Crystal; Symmetry; Functional; Result
Tl2Cr3Se6; C2/m, #12; r2SCAN; "magnetic polarization J 0.36 T; spin polarization at the Fermi level 68 %"
WMo; Cmmm; PBEsol + spin-orbit coupling; "total e–ph coupling constant 0.34; proportion of the total e-ph coupling strength λ carried by the three lowest-lying branches 50 %; critical temperature for superconductivity 0.00 K; superconducting critical temperature T_c (anisotropic calculation) 0.15 K; phonon-enhanced Sommerfeld coefficient 3.1 mJ/(K² mol of formula units); D(E_F) including both spins 0.49 per eV per atom"
Li15Nb16O48; R3, #146; r2SCAN; "Nb 4d partial density of states at the Fermi level per eV per Nb atom 0.014; O 2p partial density of states at the Fermi level per eV per O atom 0.33"
Mn3Cr5O16; Cm, #8; HSE06; calculated band gap E_g 1.01 eV